First-principles data

LaIrAs (I41md) by DFT (r2SCAN) -> per-atom electron population of the occupied As(4s) states 1.5, DOS-weighted average of E − EF over occupied As 4s states -11.60 eV, per-atom electron population of the occupied As(4p) states 3.6, DOS-weighted average of E − EF over occupied As 4p states -3.82 eV